Simulation summary

Q: What does r²SCAN give for MnCoSn4 (space group I422)?
A: The unit cell volume (12 atoms) is 233.9 Å³.

Q: What does r²SCAN give for Cr (space group Pm-3n)?
A: The unit cell volume (8 atoms) is 91.68 Å³ and the volume per atom is 11.46 Å³.

Q: What does GGA-PBEsol give for TaNbMoCo9 (space group R3m)?
A: The unit-cell volume (hexagonal axes, 36 atoms) is 408.7 Å³ and the volume per atom is 11.35 Å³.

Task: estimate the r2SCAN+D3(BJ) result for AsSeBr (space group P21/m, #11).
Answer: conventional cell volume 159.9 Å³ and number of formula units Z 2

Task: estimate the r²SCAN result for Gd7Rh3 (space group P63mc, #186).
Answer: volume of the unit cell 527.2 Å³ and number of formula units Z 2

Task: estimate the GGA-PBEsol result for AgCuIn (space group I4mm, #107).
Answer: cell volume (Z = 2) 98.82 Å³

Task: estimate the SevenNet-l3i5 (machine-learned potential) result for La2ZnO4 (space group Cmce, #64).
Answer: conventional cell volume 403.7 Å³ and number of formula units Z 4

Task: estimate the GGA-PBEsol result for SrYAlGa3 (space group R3m, #160).
Answer: unit cell volume (hexagonal axes, 18 atoms) 367.0 Å³

Q: What does SevenNet-l3i5 (machine-learned potential) give for ordered HfSn0.5Ge0.5Si2O8 (space group P-4m2, #115)?
A: The volume of the unit cell is 257.0 Å³ and the number of atoms in the cell is 24.

Task: estimate the HSE result for NaCaCl3 (space group R3c).
Answer: cell volume V (hexagonal axes) 804.1 Å³, number of formula units Z 6 and volume per atom 26.80 Å³

Q: What does GGA-PBEsol give for CuSnSb (space group F-43m, #216)?
A: The unit-cell volume (12 atoms) is 269.0 Å³.

Task: estimate the HISS result for Hf3V4N7 (space group C2/m, #12).
Answer: unit cell volume 282.2 Å³ and number of atoms in the cell 28